[r2SCAN+rVV10] Cs2CoFeSe4 in Fddd: calculated band gap = 0.17 eV